Computed values

rhombohedral intermetallic Cu2NiAg (R3m)
functional: MACE-MPA-0 (machine-learned potential)
unit cell volume (hexagonal axes, 12 atoms): 160.4 Å³

tetragonal strontium hafnium zirconium oxide Sr2HfZrO6 (P4/m)
functional: LDA
unit cell volume (10 atoms): 132.7 Å³

rhombohedral PdCoOSe (R3m)
functional: vdW-DF-C09
unit cell volume (hexagonal axes): 167.3 Å³
number of formula units Z: 3
volume per atom: 13.94 Å³

trigonal Mo2Se3Te (P3m1)
functional: PET-OMat-S+D3(BJ) (machine-learned potential)
unit cell volume (6 atoms): 124.9 Å³